Calculated properties

At the r2SCAN+U shifted to the HSE06 gap level, K2MnBr2F2 [I4/mmm] shows a direct absorption onset at α = 1 μm⁻¹ of 5.77 eV, a calculated onset–gap separation (E_onset − E_gap) of 0.57 eV, a direct absorption onset at α = 10 μm⁻¹ of 6.41 eV, a direct-transition absorption coefficient α(589 nm) of 0.00 per μm and a η_max of an ideal 0.5 μm thick solar cell (direct transitions only) of 0.0 %.

At the r2SCAN+rVV10 shifted to the HSE06 gap level, CsRbGeOSe2 [P-1] shows a direct absorption onset at α = 1 μm⁻¹ of 3.57 eV, a calculated onset–gap separation (E_onset − E_gap) of 0.25 eV, a direct absorption onset at α = 10 μm⁻¹ of 4.05 eV, a direct-transition absorption coefficient α(589 nm) of 0.00 per μm and a η_max of an ideal 0.5 μm thick solar cell (direct transitions only) of 0.9 %.